| crystal | symmetry | theory | net spin moment (with spin-orbit coupling) [μB per formula unit] |
|---|---|---|---|
| eta-Mn3W3C | - | r2SCAN | 3.04 |
| SnCo5Mg2B2 | P4/mbm, No. 127 | r2SCAN | 0.08 |
| Sn2CuNi9 | P4/mmm, No. 123 | r2SCAN | 2.68 |
| Mn5Sb | Cmmm, No. 65 | r2SCAN | 3.17 |
| Sc12Co5Sn | Immm | r2SCAN | 0.45 |
| InIrHf | P-62m, No. 189 | r2SCAN | 0.04 |
| La4PtSi3 | Pmm2 | r2SCAN | 1.12 |
| Au2NiLa6 | P2_1/c, No. 14 | r2SCAN | 0.42 |
| α-Sn2Co3 | - | r2SCAN | 4.26 |
| AgPt2La5 | I4/mcm, No. 140 | r2SCAN | 1.18 |
| Ni10TaCa | Pmmm, No. 47 | r2SCAN | 3.48 |
| Yb8Cl17 | C2/c, No. 15 | r2SCAN | 0.45 |